Computed values

Crystal & Space group & Theory & Result \\
\hline
GdNiSb & F-43m & DFT (r2SCAN) & electron density of states mass 3.2 m_e; effective density of conduction states at 300 K 1.4e+20 per cm³; distance to the next conduction band of its spin 1.12 eV; hole mass 0.36 m_e; hole density of states mass 0.95 m_e; effective density of valence states at 300 K 2.3e+19 per cm³ \\
NbOF3 & P4_2/mnm, no. 136 & r²SCAN+rVV10 & electron density of states mass 2.6 m_e; effective density of conduction states at 300 K 1.1e+20 per cm³; distance to the next conduction band 0.00 eV; hole mass 1.6 m_e; hole density of states mass 15 m_e; effective density of valence states at 300 K 1.4e+21 per cm³ \\